DFT results

Calculations on IrPd3In4 (P4/mmm) with hybrid DFT (HSE06) yield a N(E) within ~0.2 eV of E_F of 0.218 states/eV per atom. With DFT (r2SCAN), we obtain for TaNi3Pt4 (I4/mmm) a modulus of rigidity (G) of 103 GPa, a Young's modulus of 270 GPa, a negative ratio of transverse to axial strain of 0.31, a theoretical density of 17.1 g/cm3, a bulk modulus under hydrostatic loading of 238 GPa and a universal anisotropy index A^U of 0.41. With DFT (LDA), we obtain for a substitutional silicon impurity at the arsenic site (site 1 of 4) in ordered Ga0.875Al0.125As (Cmm2) (sublattice concentration 1/16) (remark: doubtful: it includes the strain energy of another functional's geometry) a ΔE_sub of 1.2 eV. With r2SCAN+rVV10, we obtain for Cd3MnTe4 (Pmm2) an effective mass of electrons along the crystallographic a axis of 0.16 m0, a b-axis electron effective mass of 0.19 m0 and an electron mass parallel to the c-axis of 0.22 m0. With DFT (PBEsol), we obtain for Pd8NiPt3 (P1) a theoretical density of 14.32 g/cm3, a mean nearest-neighbour distance of 2.692 angstrom, an a-axis length of 5.268 angstrom, a lattice constant b of 5.431 angstrom, a c of 7.085 angstrom and a mean nearest-neighbour (NN) distance of nickel for a coordination number of 11 of 2.708 angstrom. Calculations on CaPd(BO3)2 (R-3) with DFT (r2SCAN) yield a ratio of bulk to shear moduli (K/G) of 2.18, a v_l of 7.18 km/s, a transverse elastic wave velocity v_t of 3.83 km/s, a mean sound velocity v_m of 4.28 km/s, a θ_D of 581 K and a κ_L,min of 1.7 W m⁻¹ K⁻¹. Calculations on Fe3Rh2Pd (P4/mmm) with DFT (r2SCAN) yield a net spin moment of 2.1 Bohr magnetons per atom. Calculations on KGeF3 (P2_1/m) with r2SCAN+rVV10 yield a V_zz(K) of 1.43 ×10²¹ V/m², an EFG asymmetry (K) of 0.59, a magnitude of the K quadrupole coupling constant of 2.08 MHz, a highest nuclear quadrupole resonance frequency of potassium of 1.10 MHz, a V_zz(Ge) of -19.7 ×10²¹ V/m² and an EFG asymmetry (Ge) of 0.03. Calculations on BaYPd8B2 (P6/mmm) with derived from r2SCAN, and from the RPA on the lowest face (on RPBE's orbitals, with r2SCAN's relaxation) yield a shear modulus–atomic spacing product normalised to the RPA surface energy γ_RPA of 9.6. With DFT (r2SCAN), we obtain for ScNi9Al2 (P4/mmm) a spontaneous magnetization of 0.20 T and a DOS spin polarization at E_F of -69 %. Calculations on the (110) surface of Mn8Si (I4/mmm) (20.8 Å film) with DFT (PBEsol) (remark: doubtful) yield a surface formation energy of 3.3 J/m². Calculations on Na2Zn11Mo12O48 (P1) with hybrid DFT (HSE06) yield a calculated VBM–CBM gap of 5.1 eV.